Computed values

Q: What does r2SCAN+D3(BJ) give for COSe (space group R3m)?
A: The unit cell volume (hexagonal axes, 9 atoms) is 207.4 Å³.

Q: What does r²SCAN give for SnGe2SiTe4S4 (space group P2)?
A: The unit cell volume is 374.2 Å³ and the number of formula units Z is 1.

Task: estimate the PBEsol result for In2Au (space group Pnma).
Answer: unit cell volume (Z = 4) 263.5 Å³

Q: What does MACE-MPA-0 (machine-learned potential) give for Cr5MgS8 (space group F-43m)?
A: The unit cell volume (Z = 4) is 1054 Å³.

Task: estimate the r²SCAN result for Zr4Ni3Rh (space group Pmm2).
Answer: unit cell volume (Z = 1) 135.9 Å³ and volume per atom 16.99 Å³

Task: estimate the SevenNet-l3i5+D3(BJ) (machine-learned potential) result for CuAcSO6 (space group P312).
Answer: unit cell volume (Z = 1) 106.7 Å³

Q: What does r²SCAN give for NbLiF6 (space group R-3)?
A: The unit cell volume (hexagonal axes) is 318.7 Å³ and the number of formula units Z is 3.

Q: What does PBEsol give for CdHgYEr (space group F-43m)?
A: The unit cell volume is 398.0 Å³ and the number of formula units Z is 4.